First-principles data

reidite (zirconium silicate) (No. 88) by r2SCAN => κL along the highest-κ direction at 300 K (r2SCAN, BTE) 18.24 W/mK